DFT results

[r2SCAN+U] monoclinic Mn₂SiP₄O₁₄ (C2/c): mean-field critical temperature = 11 K, asymptotic Curie temperature = -11 K, energy width of the spin-wave spectrum = 1.3 meV, maximum magnon velocity v_max = 0.18 km s⁻¹
[PBEsol+DMFT] tetragonal AuNi₂MgN (P4/mmm): largest long-lived d-shell local moment in the paramagnetic state = 0.125 μ_B, largest instantaneous d-shell moment m_inst = 1.039 μ_B, quasiparticle mass enhancement = 1.497
[r2SCAN+SOC] TmAuGe (P63mc), holes (remark: The undoped crystal's own electrons and holes change the coefficient by 10 μV/K or more up to 10²⁰ per cm³ at 300 K, up to 10²⁰ at 600 K and up to 10²⁰ at 900 K, and the second set's often at heavier doping and lower temperature too. Those values, of which some even have their sign reversed, hang on the overlap, and on giving electrons and holes the same relaxation time. r2SCAN can close a real gap): thermoelectric power at 600 K and a carrier density of 1e+18 cm⁻³ = -38 μV K⁻¹, thermoelectric power at 600 K and a carrier density of 1e+19 cm⁻³ = -37 μV K⁻¹, thermoelectric power at 600 K and a carrier density of 1e+20 cm⁻³ = -19 μV K⁻¹, thermoelectric power at 600 K and a carrier density of 1e+21 cm⁻³ = 35 μV K⁻¹
[r²SCAN] WRuB (Pnma): density of states at the Fermi level = 0.43 per eV per atom
[vdW-DF-cx] hexagonal Ag₃CuTi₂ (P6̄m2), -1.5% biaxial strain in the (11-20) plane: volume = 15.4 Å3/atom
[r2SCAN shifted to the HSE06 gap] orthorhombic Li₄CaB₂O₆ (Pnnm): index of refraction for a-polarized light (589 nm) = 1.64, n_b(589 nm) = 1.62, n (E ∥ c, λ = 589 nm) = 1.57
[r2SCAN+D3] Ni2TiAl (Fm-3m): spin moment of nickel = 0.00 μ_B
[r2SCAN+U] monoclinic CoCs₂TeO₆ (C2/m): absolute value of eQV_zz/h at the cobalt nucleus = 121 MHz, highest NQR transition frequency for Co = 23.5 MHz, principal component of the electric field gradient at the tellurium site = -5.94 ×10²¹ V/m², Te quadrupolar asymmetry parameter η_Q = 0.02
[r²SCAN] tetragonal Al₃Os₂ (I4/mmm), (001) surface plane, terminated by Al over Os: half the trace of the surface stress tensor (tensile positive) = 2.5 N/m
[HSE] trigonal SnYCsCl₆ (P312): computed E_g^dir = 4.82 eV, computed band gap including spin-orbit coupling = 4.59 eV, computed lowest direct bandgap including spin-orbit interaction = 4.59 eV
[r²SCAN] orthorhombic GaCu₃Ba₂ (Pmm2): minimum optical phonon frequency ω_min at the Γ point (imaginary modes negative) = 61.93 1/cm
[HSE] MnSO4 (Cmcm), (011) surface, ending in 2 O over 2 O and S, from the bulk band edges: surface ionisation energy = 8.21 eV